Computed values

TiBi in P2₁3 (at the lattice parameters of ZrBi) was studied in r²SCAN, where its νH equals 0.342, its speed of sound (longitudinal, polycrystalline) equals 2.876 km s⁻¹, its shear sound speed (polycrystalline) equals 1.409 km s⁻¹ and its θD^el equals 162.1 K.